Simulation summary

Calculations on monoclinic iodine monochloride (ICl) in P21/c with HSE06+D3 yield a formation energy of -0.21 eV/atom. When ICl (P21/c) is measured, the formation enthalpy is -8.44 kcal/mol, or -0.183 eV/atom (α, 298 K).
With r2SCAN, we obtain for tetragonal CsKO5SrW in P4/nmm a formation energy of -2.46 eV/atom.
Calculations on triclinic (C6H8O2)(Cl2) in P-1 with r2SCAN+D4 yield a formation energy of -0.29 eV/atom.
Calculations on cubic Cu3Ga4LaO12 in Im-3 with r2SCAN yield a formation energy of -1.75 eV/atom.
Calculations on monoclinic F2O3P4Si2 in C2 with r2SCAN+rVV10 yield a formation energy of -1.98 eV/atom.
With r2SCAN, we obtain for Ti4GaC3 in R-3m a formation energy of -0.93 eV/atom.
Calculations on hexagonal InSc6Ti in P-6m2 with PBE yield a formation energy of -0.08 eV/atom.
With PBE, we obtain for monoclinic Cu5S4Y in P2/m a formation energy of -0.63 eV/atom.
With r2SCAN+rVV10, we obtain for hexagonal AlF3He in P-62m a formation energy of -3.08 eV/atom.
With PBE, we obtain for tetragonal BeLi2S2 in P-4m2 a formation energy of -1.06 eV/atom.
Calculations on hexagonal In3Pd2Ti3 in P-62m with PBE yield a formation energy of -0.38 eV/atom.
With r2SCAN, we obtain for tetragonal Co7P2Ta in I4/mmm a formation energy of -0.27 eV/atom.
Calculations on Ca2RhSi2 in C2/m with r2SCAN yield a formation energy of -0.76 eV/atom.
Calculations on BaCaAsF in P4/nmm with r2SCAN yield a formation energy of -2.38 eV/atom.
Calculations on InGa2Si3S3 in C2/m with r2SCAN yield a formation energy of -0.48 eV/atom.
Calculations on Y2Au3Ga5 in P-4m2 with r2SCAN yield a formation energy of -0.61 eV/atom.
Calculations on trigonal C4ReScTiW in P3m1 with r2SCAN yield a formation energy of -0.49 eV/atom.
Calculations on tetragonal AlCoHfRh in P4mm with PBEsol yield a formation energy of -0.71 eV/atom.
Calculations on tetragonal Li2MnSe2 in P-42m with r2SCAN+rVV10 yield a formation energy of -1.12 eV/atom.
Calculations on Nb2CIn MAX phase in P63/mmc with MACE-MPA-0 (machine-learned potential) yield a formation energy of -0.46 eV/atom.
With PBE+D3(BJ), we obtain for rhombohedral BaBrCuO2Sr in R3m (1/1 superlattice) (remark: doubtful: it includes the strain energy of another functional's geometry) a formation energy of -2.10 eV/atom.
With r2SCAN, we obtain for rhombohedral CuLuS2 in R3m a formation energy of -1.50 eV/atom.
Calculations on tetragonal Al2Lu3 in P4/mbm with r2SCAN+rVV10 yield a formation energy of -0.34 eV/atom.
Calculations on monoclinic aluminum selenide (Al2Se3) in Cc with HSE06+D3 yield a formation energy of -0.96 eV/atom. In the lab, it shows a formation enthalpy of -566.9 kJ/mol, or -1.175 eV/atom (monoclinic, 298.15 K).